## VMoC [P3m1], interstitial Cl atom
r2SCAN results
volume occupied by a single inserted Cl atom: 16.2 Å³
M_tot(host cell + one Cl atom) − M_tot(host cell): 0.00 Bohr magnetons

## K3ReH6 [Fm-3m]
r2SCAN results
principal component of the electric field gradient at the hydrogen site: 1.12 ×10²¹ V/m²
asymmetry parameter of the electric field gradient at H: 0.23
magnitude of C_Q(H): 0.077 MHz
highest H NQR frequency: 0.062 MHz

## Rh2Pt4In7Sn [Pm], -1.6% uniaxial strain along [100]
PBEsol results
mean atomic volume: 20.5 Å3/atom

## AgCu5F12 [P-1]
r²SCAN+U results
principal component of the electric field gradient at the silver site: -16.6 ×10²¹ V/m²
asymmetry parameter of the electric field gradient at Ag: 0.25

## YCuSe2 [C2/m], Y vacancy, in the growth that favours it most
r²SCAN with HSE06 band edges results
midgap formation energy: 0.98 eV

## GaSe/PbFI van der Waals heterostructure
r²SCAN+rVV10 results
binding energy E_b: 10.53 meV Å⁻²
interlayer distance d: 3.786 Å
interfacial dipole: 0.096 eV

## OsSi2 (osmium disilicide) [C2/m]
r2SCAN results
N(E_F) including spin-orbit coupling: 0.08 per eV per atom
atomization energy per atom with SOC: 6.08 eV/atom

## ZnGaAl [C2/m]
r2SCAN results
zinc 3d density of states at the Fermi energy per eV per zinc atom: 0.013
gallium 4s density of states at the Fermi energy per eV per gallium atom: 0.098
gallium 4p density of states at the Fermi energy per eV per gallium atom: 0.36
aluminum 3p density of states at the Fermi energy per eV per aluminum atom: 0.20

## melt-quenched amorphous silicon magnesium oxynitride (Si0.95Mg0.05O1.542N0.272)
r2SCAN results
remark: a learned potential made the glass
formation energy: -2.554 eV/atom

## cubic LiCl(100)/rhombohedral AgScO2(01-12)
r²SCAN+rVV10 results
work per unit area to separate the interface into two free surfaces: 0.516 J/m2
shortest distance across the interface: 1.89 Å
interfacial dipole: 0.0305 eV

## rutile-structured SnO2(100)/Pt(001) interface
r²SCAN+rVV10 results
equilibrium interfacial distance d_0: 1.45 Å

## CuZrTiO5 [P212121]
r2SCAN results
u_rms(Ti) along a at 298 K: 0.057 Å
rms displacement u_rms of Ti along [010] at T = 298 K: 0.069 Å
u_rms of Ti along c at 298 K: 0.078 Å
u_rms(O) along a at 298 K: 0.087 Å
rms displacement u_rms of O along [010] at T = 298 K: 0.085 Å
u_rms of O along c at 298 K: 0.087 Å

## Ba6Sc2Al4O15 [P2/c], Al antisite on the Sc site
HSE06 results
remark: further charges may be stable
transition level ε(2+/+) measured from the VBM: 0.54 eV
transition level ε(2+/+) measured down from the CBM: 4.84 eV
transition level ε(+/0) measured from the VBM: 0.81 eV
transition level ε(+/0) measured down from the CBM: 4.56 eV
transition level ε(0/2−) measured from the VBM: 5.05 eV
transition level ε(0/2−) measured down from the CBM: 0.32 eV

## sinoite (disilicon dinitride oxide), interstitial Ta atom, in the growth that favours it most
r²SCAN with HSE06 band edges results
remark: further charges may be stable
defect formation energy ΔH_D,q (q = -3, E_F = E_V): 23.53 eV

## Si2CO6 [C222]
SCAN results
electron effective mass m*: 0.54 mₑ

## Ag3SbO4 [P4122]
HSE06+SOC results
intrinsic conductivity per unit relaxation time (σ/τ) at T = 600 K: 0.00030 ×10¹⁸ per Ω m s
intrinsic conductivity per unit relaxation time (σ/τ) at T = 900 K: 0.016 ×10¹⁸ per Ω m s

## Sc3BrCl7 [Cm]
r²SCAN+rVV10 results
degree of transport spin polarisation: 100 %

## 2H-MoS2 [P63/mmc], Nb on Mo's site next to P on S's site
HSE06 results
E_b (energy released on pairing) for (Nb_Mo–P_S)^{2-} formed from Nb_Mo^{-} + P_S^{-}: -0.74 eV

## Ta3MoFe2 [P4/mmm]
r2SCAN results
N(E_F) including spin-orbit coupling: 0.65 per eV per atom

## cubic SiC2N4(100) on tetragonal BaHI(001)
r²SCAN+rVV10 with HSE06 band edges results
ΔE_v (film relative to the substrate): -1.12 eV
ΔE_c (film relative to the substrate): 0.95 eV

## chalcopyrite silver aluminum sulfide, at 1 GPa
r²SCAN+D3(BJ) results
lowest zone-center optical phonon frequency (negative if imaginary): 31.23 cm-1
ε_∞ (isotropic average): 5.324
n_∞ (orientational average): 2.307
birefringence (n_e − n_o): -0.082
experiment: AgAlS2 (chalcopyrite, I-42d) at ambient pressure: refractive index = 2.3

## LiAgHfSe3 [P21/m]
r2SCAN results
electron effective mass m*: 1.10 mₑ

## Cs2ZrClBr5 [I4mm]
HSE06 results
remark: doubtful
electron effective mass m*: 1.75 mₑ

## Zr3In [Pm-3n]
r2SCAN results
elastic constant C11: 193 GPa
elastic constant C12: 54.9 GPa
elastic constant C44: 45.5 GPa